Calculated properties

Crystal, Space group, Case, Functional, Remark, Result
Rb2NaTl3Br6, C2/m, -, HSE06 hybrid DFT, -, theoretical band gap 4.00 eV
CdCu2SiSe3S, "Cm, monoclinic", vacant S site, r2SCAN with HSE06 band edges, further charges may be stable, transition level above valence band (+2/0) 0.37 eV; transition level below conduction band (+2/0) 1.30 eV; transition level above valence band (0/-2) 1.62 eV; transition level below conduction band (0/-2) 0.05 eV
HgCs3Br5, "Pnma, orthorhombic", -, r2SCAN+rVV10, -, formation energy -1.58 eV/atom
ordered LiInTe1.5S0.5, "C2, monoclinic", -, r2SCAN+rVV10, -, electron density of states mass 0.27 m_e; effective density of conduction states at 300 K 3.4e+18 per cm³; distance to the next conduction band 0.75 eV; hole mass 0.56 m_e; hole density of states mass 1.1 m_e; effective density of valence states at 300 K 2.9e+19 per cm³
Sr2Au3In4Sn, P-4m2, -, r2SCAN meta-GGA, -, nearest neighbours (Au–In) 2.69 Å; nearest neighbours (In–Sn) 2.88 Å; nearest neighbours (Sr–In) 3.55 Å
Ga2MnBa4S6F4, "Cmce, orthorhombic", -, r2SCAN meta-GGA, -, mean Bader basin volume (Ba) 24.7 Å³; mean Bader basin volume (Mn) 12.0 Å³; mean Bader basin volume (Ga) 12.0 Å³; mean Bader basin volume (S) 29.3 Å³; mean Bader basin volume (F) 15.0 Å³
PdAg2F7, "C2/c, monoclinic", -, HSE06 hybrid DFT, -, theoretical least direct gap 1.24 eV
ordered In0.25Ga0.75N, "Pmn21, orthorhombic", -, r2SCAN meta-GGA, -, formation energy -0.48 eV/atom
Ni2LuSi2, "I4/mmm, tetragonal", -, r2SCAN meta-GGA, -, interband ε2 (3 eV) 10; interband ε2 (5 eV) 7.7
RuNi3Al4, P4/mmm, -, vdW-DF-cx, -, density of states within about 0.2 eV of the Fermi level 0.516 states/eV per atom
Ni2ZrSc3, "Pmc21, orthorhombic", -, r2SCAN meta-GGA, -, wavelength (dip in reflectance) 460 nm; reflectance (dip in reflectance) 45 %
PdIrV2, "P4/mmm, tetragonal", -, r2SCAN meta-GGA, "The state that began with all its spins parallel has lost its moments, and lies 7.5 meV per spin above this order in r2SCAN, which is far less than parallel spins do in the model. So its spins don't follow the model, and none of these values can be relied on", mean spins with what they induce (V) 0.66 μB
Pt2Ti2GeC, "R3m, rhombohedral", -, PET-OMAD-S (machine-learned potential), -, lowest optical phonon at the zone centre (negative if imaginary) 40.70 cm⁻¹
β-K2SO4-type rubidium zinc bromide, -, -, r2SCAN+rVV10, -, nearest neighbours (Zn–Br) 2.39 Å; nearest neighbours (Rb–Br) 3.40 Å
CoThSi3, "I4mm, tetragonal", -, r2SCAN meta-GGA, -, volume 16.3 Å³/atom
InGaZnO4 (indium gallium zinc oxide), "P2/m, monoclinic", "complex of a Hf-on-In substitution and a Mg-on-Zn substitution, atomically ordered alloy", HSE06 hybrid DFT, shallow levels aren't counted, only stable charge 1 e
RhSbS3, "Pnma, orthorhombic", vacant Rh site, r2SCAN with HSE06 band edges, further charges may be stable, zero phonon line (hole capture at charge -2) 0.82 eV; relaxation energy (hole capture at charge -2) 0.20 eV; mean phonon energy (hole capture at charge -2) 13 meV; classical barrier to nonradiative capture (hole capture at charge -2) 0.47 eV; emission peak if radiative (hole capture at charge -2) 0.61 eV; emission width at 300 K (hole capture at charge -2) 0.24 eV
Ga2Pd3Mn, "P4/mmm, tetragonal", -, r2SCAN meta-GGA, -, "electrons per atom (filled shells, Mn 3d) 5.4; band centre from the Fermi level (filled shells, Mn 3d) -3.67 eV; electrons per atom (filled shells, Pd 4d) 9.3; band centre from the Fermi level (filled shells, Pd 4d) -3.74 eV; electrons per atom (filled shells, Ga 4s) 1.1; band centre from the Fermi level (filled shells, Ga 4s) -7.65 eV"
VGaMg2O6, "R3, rhombohedral", temperature: 600 K, r2SCAN meta-GGA, -, lattice thermal conductivity 2.3 W/(m K); isotopically pure lattice thermal conductivity 2.3 W/(m K); lattice thermal conductivity in 100 nm grains 2.1 W/(m K); lattice thermal diffusivity 0.60 mm²/s; isochoric heat capacity 3.80 MJ/(m³ K); heat capacity weighted anharmonic linewidth percent of frequency 6.5
Pnma Co2Si(001) on F-43m ZnTe(110), -, -, r2SCAN+rVV10, -, shortest distance across 2.41 Å; interface dipole 0.390 eV
I4/mmm TiAl3 (001) deposited on Fm-3m PbS (100), -, -, r2SCAN+rVV10 with HSE06 band edges, this method failed a lab check: a barrier's change between two metals on one substrate, hole barrier 0.37 eV
α-quartz GeO2, P3121, Sb on Ge's site, r2SCAN with HSE06 band edges, -, unpaired electrons (charge +1) 0.00; unpaired electrons (charge 0) 1; unpaired electrons (charge -1) 0.00
Ni9CaSi2, "I41/amd, tetragonal", -, r2SCAN meta-GGA, -, resistivity times mean free path along worst axis 14.1 ×10⁻¹⁶ Ω m²
GaCo5Mg2B2, "P4/mbm, tetragonal", -, r2SCAN meta-GGA, -, states at the Fermi level per eV per atom of its element (Co 3d) 0.60; states at the Fermi level per eV per atom of its element (Ga 4s) 0.011; states at the Fermi level per eV per atom of its element (Ga 4p) 0.18; states at the Fermi level per eV per atom of its element (B 2p) 0.16
I-4 ZnGa2S4 (100) with a P63/mmc Ti2AlC (0001) overlayer, -, -, r2SCAN+rVV10, -, shortest distance across 2.29 Å; interface dipole -1.21 eV
C12H12BiBr3N2, "P-1, triclinic", -, r2SCAN+SOC, -, valence spin splitting 0.00 meV; valence spin splitting coefficient α 0.00 eV Å; conduction spin splitting 0.00 meV; conduction spin splitting coefficient α 0.00 eV Å
AlLa2B10, "I-4m2, tetragonal", -, r2SCAN meta-GGA, -, shear modulus 87 GPa; Young's modulus 215 GPa
Ni2LiSi, "Fm-3m, cubic", "(1 1 0) surface, d_slab = 9.7 Å", HSE06 hybrid DFT, -, work function 3.94 eV
wurtzite ZnO, P63mc, Mg on Zn's site next to N on O's site, HSE06 hybrid DFT, the host may rearrange around Mg_Zn–N_O(+3); shallow levels aren't counted, highest stable charge 3 e
Cu4Ag2Ca, "I4/mmm, tetragonal", -, r2SCAN+D4, -, density of states within about 0.2 eV of the Fermi level 0.321 states/eV per atom
Mn5NbSc2B2, "P4/mbm, tetragonal", -, r2SCAN meta-GGA, -, formation energy -0.24 eV/atom
Sn3AlPt12, "P4/mmm, tetragonal", -, r2SCAN meta-GGA, -, resistivity times mean free path along worst axis 90.3 ×10⁻¹⁶ Ω m²